Computed values

Ca3CdS4 (Pmmm)
functional: DFT-LDA
calculated lowest direct bandgap: 1.926 eV

Sc3Zr3CuTe2 (P-62m)
functional: DFT (r2SCAN)
mean Bader atomic volume of scandium: 12.6 Å³
mean Bader atomic volume of zirconium: 21.5 Å³
mean Bader atomic volume of copper: 25.2 Å³
mean Bader atomic volume of tellurium: 32.2 Å³

BaUMoO6 (C2/c)
functional: r2SCAN+U
energy above the convex hull: 126 meV/atom
ρ_calc: 6.21 g/cm^3

ordered Hf0.5Zr0.5O2 (Pc), Al_Hf–W_Hf pair, ordered arrangement of the alloy atoms
functional: hybrid DFT (HSE06)
remark: some electrons of Al_Hf–W_Hf(-4) may be the host's own; Al_Hf–W_Hf(-4) may not be converged
spin magnetic moment in the -4 charge state: 1 Bohr magnetons